Calculated properties

We ran DFT (r2SCAN) on orthorhombic Mg3ZnS4 (space group Pmn21) and found that its electron band mass is 0.28 m₀.
We ran r2SCAN+U on orthorhombic ZnNiTiO4 (space group Imma) and found that its electron band mass is 1.30 m₀.
When tetragonal KBeAsO4 (space group I-4) is calculated with DFT (r2SCAN), the electron band mass is 0.57 m₀.
When monoclinic HgNO2 (space group P21/c) is calculated with r2SCAN+rVV10, the electron band mass is 2.30 m₀.
We ran r2SCAN+U+rVV10 on monoclinic VO(OH)2 (space group C2/c) and found that its electron band mass is 1.30 m₀.
We ran DFT (r2SCAN) on monoclinic BaTh(PO4)2 (space group C2/c) and found that its electron band mass is 40.00 m₀.
When a sheet of orthorhombic CaO4Cl2 (space group Ccce) (2 layers) is calculated with r2SCAN+D3(BJ), the electron band mass is 0.69 m₀.
When monoclinic Ba4CuInS6 (space group P21/c) is calculated with r2SCAN+rVV10, the electron band mass is 0.60 m₀.